When Au₂AgCsS₂ (C2/m) is calculated with HSE06, the calculated smallest direct band-gap energy E_g,dir is 2.45 eV.

We ran HSE06 on ThSe₂ (P6̄2m) and found that its calculated smallest direct band-gap energy E_g,dir is 0.53 eV.

We ran HSEsol on SrLu2ZnO5 (Immm) and found that its calculated smallest direct band-gap energy E_g,dir is 4.73 eV, its density is 8.51 g/cm3 and its decomposition energy (negative if stable) is 102 meV atom⁻¹.

When BiLaOSe₂ (P4/nmm) is calculated with HSE06, the calculated smallest direct band-gap energy E_g,dir is 1.05 eV.